Compound & Symmetry & Method & Magnetic moment [μB per formula unit] \\
\hline
Ba₃Ga₂Al₃ & #194 & r2SCAN+rVV10 & 0.00 \\